Compound & Symmetry & Method & Remark & Result \\
\hline
trigonal CaH$_2$CdO$_2$Cl$_2$ & #156 & GGA-PBEsol & without LO-TO splitting & highest zone-center phonon frequency 3598 cm⁻¹ \\
rock salt-structured BaO(001) with a Cr(110) overlayer & - & r²SCAN+rVV10 with HSE06 band edges & - & electron barrier 0.26 eV \\
orthorhombic ScPd$_6$Al$_5$ & #65 & r²SCAN & - & absorption of a small sphere in water (400 to 700 nm) 24 μm²/μm³; absorption of a small sphere in water (700 to 1350 nm) 6.3 μm²/μm³ \\
rhombohedral HgCd$_4$Se$_5$ & #160 & r²SCAN+rVV10 & - & percent change of axes for 1 percent of volume (a) 0.33; percent change of axes for 1 percent of volume (c) 0.33 \\